Calculated properties

corundum-type Nb2Mg4O9, F_O defect, Wyckoff position 6f (0.29, 0, 0.25); r2SCAN with HSE06 band edges (remark: further charges may be stable); (0/+) charge transition level above the VBM: 4.28 eV